Computed values

With DFT-r2SCAN, we obtain for hexagonal Mg₄NiPtIn₂ in P6̄m2 a reflectance at 450 nm of 55 %, a reflectance at 550 nm of 59 %, a reflectance at 633 nm of 57 % and a reflectance at 650 nm of 56 %.
With DFT-r2SCAN, we obtain for tetragonal Ru₂MoAl in P4/mmm a ρλ along the worst axis of 41.6 ×10⁻¹⁶ Ω m².